Computed values

## calcite-type VBO₃ [R3̄c]
SevenNet-0 (machine-learned potential) results
volume of the conventional unit cell (hexagonal axes, 30 atoms): 282.3 Å³
volume per atom: 9.409 Å³

## Ni₂GaP [P2₁/c]
r²SCAN results
unit cell volume: 198.6 Å³
number of formula units Z: 4

## Mn₂IrO₄ [Cmmm]
GGA-PBEsol results
volume of the conventional unit cell (14 atoms): 152.4 Å³

## YScGaN3 [C2/m]
GGA-PBE results
conventional cell volume (24 atoms): 294.2 Å³

## GeSn3Si2N8 [C2]
GGA-PBEsol results
volume of the unit cell: 344.5 Å³
number of atoms in the cell: 28

## MnAl [Pm-3m]
GGA-PBE results
remark: not the ground state
cell volume V (Z = 1): 26.29 Å³

## GeH₃Cl [Cmc2₁]
HSE06+D3 results
conventional cell volume: 339.7 Å³
number of atoms in the cell: 20
volume per atom: 16.99 Å³

## CoTiSn [P6₃/mmc]
PET-OMAD-S (machine-learned potential) results
cell volume: 90.27 Å³
number of atoms in the cell: 6